r²SCAN predicts that tetragonal Ni$_{4}$AuSn$_{3}$ [P4/mmm] (constrained to the Ni$_{4}$AuGa$_{3}$ lattice) has a density of states within about 0.2 eV of the Fermi level of 0.353 states/eV per atom.
r2SCAN, against HSE06's band edges predicts that C incorporated on the P sublattice (CP) in tetragonal CaSiP$_{2}$ [P4$_{1}$2$_{1}$2] has a defect's donor level, below the conduction-band bottom of 1.08 eV, a defect's acceptor level, above the valence-band top of 0.64 eV and a defect's deepest level, from the nearer band edge of 0.64 eV.
r²SCAN predicts that rhombohedral MnCr$_{2}$GeS$_{6}$ [R3] has a net magnetic moment of 0.10 μB/atom.
r²SCAN gives monoclinic Pd$_{3}$GaSn [P2$_{1}$/m] a plasma frequency of 4.89 eV, a rms Fermi velocity of 7.16 ×10⁵ m/s, a resistivity times mean free path of 15.5 ×10⁻¹⁶ Ω m², a lowest plasma frequency of 4.32 eV, a highest plasma frequency of 5.63 eV and a resistivity times mean free path along best axis of 11.5 ×10⁻¹⁶ Ω m².
r²SCAN predicts that hexagonal Gd$_{5}$Pt$_{3}$ [P6$_{3}$/mcm] has a states at the Fermi level per eV per atom of its element (Gd 5d) of 0.87, a states at the Fermi level per eV per atom of its element (Gd 4f) of 0.039 and a states at the Fermi level per eV per atom of its element (Pt 5d) of 0.19.
r²SCAN gives hexagonal Sr$_{2}$AgAuP$_{2}$ [P$\bar{6}$m2] a mean Bader basin volume (Sr) of 18.5 Å³, a mean Bader basin volume (Ag) of 22.8 Å³, a mean Bader basin volume (Au) of 26.3 Å³ and a mean Bader basin volume (P) of 26.6 Å³.
r²SCAN predicts that Ca4Ti4GeSi3O20 [P1] has a strongest Raman line of 51 cm-1, a strongest Raman line percent of area of 53, a strongest Raman line efficiency of 1600 ×10⁻⁹ per cm per sr, a total Raman efficiency of 3100 ×10⁻⁹ per cm per sr and a mean electronic permittivity of 4.15.
r2SCAN+rVV10 gives double-layer Fe$_{3}$S$_{4}$ a shear stiffness of 10.0 GPa/nm and a gap between the layers' outermost nuclei of 3.12 Å.